Computed values

Compound; Space group; Functional; Permittivity at 633 nm (ε1); Permittivity at 633 nm (ε2)
LaNi2Al; P63/mmc; r2SCAN; -2.7; 17